DFT (r2SCAN) predicts that CaPt2GeSi (space group P4/nmm) has a ΔE_hull of 11 meV/atom, a cohesive energy Ec of 5.32 eV/atom, a total density of states (TDOS) at EF of 0.44 per eV per atom, an unrenormalized Sommerfeld coefficient γ0 of 5.15 mJ/(mol K²), a mass density of 9.77 g/cm³ and an E_form (SOC) of -0.906 eV/atom.
r2SCAN+rVV10 predicts that CaLaRh (space group P3m1) has a ΔE_hull of 108 meV/atom, a cohesive energy Ec of 4.50 eV/atom, a total density of states (TDOS) at EF of 0.31 per eV per atom, an unrenormalized Sommerfeld coefficient γ0 of 2.19 mJ/(mol K²) and a mass density of 4.91 g/cm³.
DFT (r2SCAN) predicts that CuFeSe4 (space group P21/c) has a ΔE_hull of 52 meV/atom, a cohesive energy Ec of 3.32 eV/atom, a total density of states (TDOS) at EF of 0.48 per eV per atom, an unrenormalized Sommerfeld coefficient γ0 of 6.84 mJ/(mol K²) and a mass density of 6.26 g/cm³.
DFT (r2SCAN) predicts that Ru2ZnSi2 (space group P4/mbm) has a ΔE_hull of 109 meV/atom, a cohesive energy Ec of 5.11 eV/atom, a total density of states (TDOS) at EF of 0.36 per eV per atom, an unrenormalized Sommerfeld coefficient γ0 of 4.25 mJ/(mol K²) and a mass density of 7.94 g/cm³.
DFT (r2SCAN) gives Ba4GeP (space group P4/mmm) a ΔE_hull of 7 meV/atom, a cohesive energy Ec of 3.40 eV/atom, a total density of states (TDOS) at EF of 0.21 per eV per atom, an unrenormalized Sommerfeld coefficient γ0 of 3.06 mJ/(mol K²) and a mass density of 4.48 g/cm³.
DFT (r2SCAN) gives Hf3Ti3GaSb2 (space group P-62m) a ΔE_hull of 0.0 meV/atom, a cohesive energy Ec of 5.17 eV/atom, a total density of states (TDOS) at EF of 0.27 per eV per atom, an unrenormalized Sommerfeld coefficient γ0 of 5.76 mJ/(mol K²), a mass density of 9.41 g/cm³ and an E_form (SOC) of -0.609 eV/atom.
r2SCAN+rVV10 gives LaSn3S6 (space group P21/m) a ΔE_hull of 89 meV/atom, a cohesive energy Ec of 4.26 eV/atom, a total density of states (TDOS) at EF of 0.40 per eV per atom, an unrenormalized Sommerfeld coefficient γ0 of 9.3 mJ/(mol K²), a mass density of 4.78 g/cm³ and an E_form (SOC) of -0.948 eV/atom.
DFT (r2SCAN) predicts that cementite-type Pd3P has a ΔE_hull of 0.0 meV/atom, a cohesive energy Ec of 4.43 eV/atom, a total density of states (TDOS) at EF of 0.32 per eV per atom, an unrenormalized Sommerfeld coefficient γ0 of 3.04 mJ/(mol K²) and a mass density of 9.92 g/cm³. Experiment gives Pd3P (Pnma) a density of 10.275 g/cm³ (x-ray).
r2SCAN+rVV10 gives CsRb2OsCl8 (space group P2/m) a ΔE_hull of 100 meV/atom, a cohesive energy Ec of 3.25 eV/atom, a total density of states (TDOS) at EF of 0.51 per eV per atom, an unrenormalized Sommerfeld coefficient γ0 of 14.4 mJ/(mol K²), a mass density of 3.31 g/cm³ and an E_form (SOC) of -1.461 eV/atom.
DFT (r2SCAN) predicts that MoCoP2 (space group P63/mmc) has a ΔE_hull of 0.0 meV/atom, a cohesive energy Ec of 4.90 eV/atom, a total density of states (TDOS) at EF of 0.45 per eV per atom, an unrenormalized Sommerfeld coefficient γ0 of 4.28 mJ/(mol K²) and a mass density of 6.90 g/cm³.
DFT (r2SCAN) predicts that Li2PdPb (space group F-43m) has a ΔE_hull of 0.0 meV/atom, a cohesive energy Ec of 2.98 eV/atom, a total density of states (TDOS) at EF of 0.33 per eV per atom, an unrenormalized Sommerfeld coefficient γ0 of 3.12 mJ/(mol K²), a mass density of 8.02 g/cm³ and an E_form (SOC) of -0.465 eV/atom.
DFT (r2SCAN) gives ordered Ba0.25Sr0.5Ca0.25 (space group Pmmm) a ΔE_hull of 34 meV/atom, a total density of states (TDOS) at EF of 0.84 per eV per atom, an unrenormalized Sommerfeld coefficient γ0 of 1.98 mJ/(mol K²) and a mass density of 2.65 g/cm³.
DFT (r2SCAN) predicts that SrPdSn2 (space group R-3m) has a ΔE_hull of 22 meV/atom, a cohesive energy Ec of 3.80 eV/atom, a total density of states (TDOS) at EF of 0.30 per eV per atom, an unrenormalized Sommerfeld coefficient γ0 of 2.80 mJ/(mol K²), a mass density of 6.73 g/cm³ and an E_form (SOC) of -0.691 eV/atom.
r2SCAN+rVV10 gives La4As3Se (space group Pmmm) a ΔE_hull of 3 meV/atom, a cohesive energy Ec of 5.59 eV/atom, a total density of states (TDOS) at EF of 0.27 per eV per atom, an unrenormalized Sommerfeld coefficient γ0 of 5.04 mJ/(mol K²) and a mass density of 6.13 g/cm³.
DFT (r2SCAN) predicts that Y3Mg3RhPtCu (space group P-6) has a ΔE_hull of 1 meV/atom, a cohesive energy Ec of 4.24 eV/atom, a total density of states (TDOS) at EF of 0.76 per eV per atom, an unrenormalized Sommerfeld coefficient γ0 of 16.11 mJ/(mol K²), a mass density of 6.18 g/cm³ and an E_form (SOC) of -0.622 eV/atom.
DFT (r2SCAN) predicts that LaPtP (space group I41md) has a ΔE_hull of 0.0 meV/atom, a cohesive energy Ec of 5.88 eV/atom, a total density of states (TDOS) at EF of 0.41 per eV per atom, an unrenormalized Sommerfeld coefficient γ0 of 2.88 mJ/(mol K²), a mass density of 9.52 g/cm³ and an E_form (SOC) of -1.536 eV/atom.